Task: estimate the PW91 result for L10 AgAu [P4/mmm].
Answer: unit cell volume (Z = 1) 36.23 Å³

Task: estimate the PET-OMAD-S (machine-learned potential) result for orthorhombic MgSiN2 [Pna21].
Answer: unit cell volume (16 atoms) 170.8 Å³ and volume per atom 10.67 Å³

Task: estimate the HSE06 result for NaYbScS3 [C2/m].
Answer: unit cell volume (24 atoms) 501.8 Å³

Q: What does PET-MAD-S 1.6+D3(BJ) (machine-learned potential) give for LaH2Br [R-3m]?
A: The unit cell volume (hexagonal axes, 24 atoms) is 444.8 Å³.

Task: estimate the BEEF-vdW result for chalcopyrite InGaAs₂.
Answer: unit cell volume 432.3 Å³ and number of formula units Z 4

Task: estimate the LDA result for Y3ThN4 [Pm-3m].
Answer: unit cell volume (Z = 1) 118.4 Å³

Q: What does LDA give for MnPtCoAl [F4̄3m]?
A: The unit cell volume is 200.1 Å³, the number of formula units Z is 4 and the volume per atom is 12.51 Å³.

Task: estimate the r2SCAN+rVV10 result for Rb₂PdBr₄ [Cmce].
Answer: unit cell volume (28 atoms) 921.5 Å³

Q: What does r²SCAN give for In₄Sb₃P [P4̄3m]?
A: The unit cell volume (8 atoms) is 261.2 Å³ and the volume per atom is 32.65 Å³.

Task: estimate the r²SCAN result for In₄GaN₅ [P2₁].
Answer: unit cell volume (20 atoms) 292.6 Å³

Task: estimate the r²SCAN result for Zr₂V₂W₃ [R3̄m].
Answer: unit cell volume (hexagonal axes) 349.5 Å³ and number of formula units Z 3

Q: What does r²SCAN give for SrIr₂B₂ [Fddd]?
A: The unit cell volume (40 atoms) is 615.0 Å³ and the volume per atom is 15.37 Å³.